Calculated properties

When the Gd-Y-Ag-In compound GdY2Ag3In3 (space group Amm2, No. 38) (+1% (001) biaxial strain) is calculated with DFT (PBEsol), the DOS within ~0.2 eV of E_F is 0.482 states/eV per atom, the spin polarization P close to the Fermi level is -7.43 %, the maximum local spin moment is 6.812 μB, the strain energy is 1.840 meV per atom and the average of the two in-plane principal stresses (tension taken as positive) is 1.314 GPa.

When potassium silver phosphide (K2AgP) (space group Cmcm, No. 63) (temperature: 300, mass of: Ag, mass: 197.0) is calculated with Boltzmann equation in r2SCAN, with Ag's mass set to 197, the wave-like tunneling fraction of the lattice thermal conductivity at 300 K from the Boltzmann transport equation in r2SCAN with the mass of one element altered is 6.97 %, the four-phonon scattering fraction for heat-carrying modes at 300 K from the Boltzmann transport equation with r2SCAN and an altered atomic mass for one element is 11.6 %, the phonon mean free path at 50% cumulative lattice thermal conductivity at 300 K (BTE, r2SCAN, one element's mass changed) is 13.3 nm, the lattice thermal conductivity along the a axis at 300 K from the Boltzmann transport equation in r2SCAN with the atomic mass of one element changed is 1.41 W/(m·K), the κ_L along b at 300 K (r2SCAN, phonon BTE, modified mass for one element) is 1.27 W/(m·K) and the phonon thermal conductivity in the c direction at 300 K from the BTE with r2SCAN force constants and one element assigned a different mass is 1.74 W/(m·K).

We ran DD-RSH-CAM on cubic ScF3 and found that its computed bandgap difference (lowest direct − fundamental, DD-RSH-CAM) is 0.48 eV.

We ran r2SCAN+rVV10 on a-Si-Y-Al-O (cation ratio Si:Y:Al = 65:24:11) (remark: a learned potential made the glass) and found that its k_min(300 K) in the Cahill-Pohl model is 1.0 W/(m·K), its high-temperature k_min from the Cahill model is 1.2 W/(m·K), its longitudinal sound speed c_L is 5.59 km s⁻¹ and its shear-wave velocity V_S is 3.15 km s⁻¹.

When Na6CoBr6Cl2 (space group R-3m) is calculated with HSE06 hybrid DFT, the maximum absolute site-projected moment within Co spheres is 2.71 μB.

When a film with its surfaces parallel to the (010) planes of calcium lead telluride (CaPb2Te3) (about 10 Å thick, with barium in place of the outermost calcium) is calculated with SCAN+rVV10, the CBM depth below vacuum is 3.13 eV.

We ran r2SCAN meta-GGA on Mn4Co5Ga (space group P4/mmm) and found that its manganese 3d occupation number per atom is 5.7, its occupied Mn 3d band center relative to the Fermi level is -2.13 eV, its cobalt 3d occupation number per atom is 7.9, its occupied Co 3d band center relative to the Fermi level is -1.82 eV, its gallium 4s occupation number per atom is 1.1 and its occupied Ga 4s band center relative to the Fermi level is -7.47 eV.

When strontium beryllium nitride (SrBe2N2) (space group I4/mcm, No. 140) is calculated with r2SCAN meta-GGA, the c_V(298 K) is 0.580 J g⁻¹ K⁻¹.

We ran r2SCAN meta-GGA on barium gallium oxide (Ba3Ga2O6) (space group I4/mmm, No. 139) and found that its r²SCAN bandgap excluding SOC is 1.38 eV.

We ran r2SCAN meta-GGA on the Ca-Cu-Zn compound Ca8CuZn2 (space group C2/m, No. 12) and found that its E_form is -0.06 eV/atom.

We ran HSEsol on the Sr-Sn compound Sr2Sn (space group Pnma, No. 62) and found that its net magnetic moment μ is 0.00 Bohr magnetons per atom.

When KCd4V3O12 (space group Cc) is calculated with r2SCAN meta-GGA, the volume is 14.0 A^3/atom.

When Zn substituting for Co in CoPtNi2Al2 (space group P4mm) (1 in 4) is calculated with r2SCAN+rVV10 (remark: doubtful: it includes the strain energy of another functional's geometry), the substitutional energy is -0.03 eV.

We ran r2SCAN+rVV10 on zinc bromide (ZnBr2) (space group I4_1/acd, No. 142) and found that its u_rms of Zn along c at 298 K is 0.152 Å, its u_rms,⊥c(Zn, 298 K) is 0.157 Å, its u_rms of Br along c at 298 K is 0.160 Å and its u_rms,⊥c(Br, 298 K) is 0.163 Å.

When C8H14N2O7S2 (space group P2/c, No. 13) is calculated with r2SCAN+rVV10, the effective hole mass parallel to a is 7.9 mₑ and the m*_h,b is 15 mₑ.

We ran HSE06 hybrid DFT on monoclinic FeAsO4 and found that its computed band-gap energy is 4.15 eV.